Computed values

Mn7O8 in Fm-3m by a learned potential, harmonic, at constant volume, on a structure that the potential relaxed and DFT didn't -> lattice specific heat Cv at 298 K (harmonic phonons, ML potential) 303 J/(mol K)
B2 nickel monoaluminide (NiAl) by DFT (PBEsol) -> coefficient of linear expansion at 300 K averaged over the three principal axes 11.73 ppm/°C, average Grüneisen parameter at 300 K 1.915, heat capacity at constant pressure (300 K) 45.88 J/(mol K), third-law entropy at 298.15 K 51.22 J/(mol K); vs measured: linear thermal expansion coefficient 14.8 10⁻⁶/K (mean up to 800 C), heat capacity 10.984 cal/(mol K) (298 K), standard entropy 54.1 J/(mol K) (cubic, 298 K)